First-principles data

1. Zr6Fe2Pt (Immm): r2SCAN total magnetic moment 0.25 μB/formula unit
2. Tm5Al2Ge (Fmmm): r2SCAN (remark: 4f moments left out) total magnetic moment 0.00 μB/formula unit
3. Zr2TeO6 (P21/c): r2SCAN total magnetic moment 0.00 μB/formula unit
4. Ir3VO6 (R3): r2SCAN (remark: another spin order may be lower) total magnetic moment 2.00 μB/formula unit